Calculated properties

We ran HSE06 hybrid DFT on FeHf2PtSb2 (space group I-42d) (-1.2% biaxial strain in the (001) plane) and found that its volume is 19 Å³ per atom.
We ran r²SCAN+rVV10 on V2O5 (vanadia) (space group P21/c) and found that its minimum V–O interatomic distance is 1.58 angstrom.
We ran r²SCAN+rVV10 on As3La8PdTe4 (space group R-3m) and found that its total spin magnetic moment with spin-orbit coupling is 1.63 μB per formula unit.
When tetragonal Ba2Cu3O6Y is calculated with r²SCAN+U, the elastic shear modulus is 47 GPa and the tensile modulus is 123 GPa.
When FeIr12Mn3 (space group Im-3m) is calculated with DFT-LDA, the mean density of states in a window of roughly ±0.4 eV centred on EF is 1.103 states/eV per atom, the spin polarization near the Fermi level is 10.35 %, the largest local spin magnetic moment μ_spin is 2.080 μB, the MAE per atom (> 0 for easy axis) is 0.000 meV atom⁻¹, the MAE density (easy axis if positive) is 0.000 MJ/m³ and the orbital moment m_orb of the most strongly magnetic element is 0.139 μB.
When AlAsInP (space group P-4m2) is calculated with r2SCAN meta-GGA, the volume is 24 Å³ per atom.
We ran r2SCAN meta-GGA on InMg3Pd4 (space group I4/mmm) and found that its ρλ figure of merit along the worst transport axis is 9.24 ×10⁻¹⁶ Ω m².
When CaSn2Zn2 (space group C2/m) is calculated with r2SCAN meta-GGA, the principal component of the electric field gradient at the calcium site is 0.33 ×10²¹ V/m², the EFG asymmetry (Ca) is 0.21, the size of the Ca NMR quadrupolar coupling CQ is 0.322 MHz, the highest zero-field quadrupole resonance frequency of the Ca nuclei is 0.069 MHz, the principal component of the electric field gradient at the zinc site is -2.33 ×10²¹ V/m² and the EFG asymmetry (Zn) is 0.92.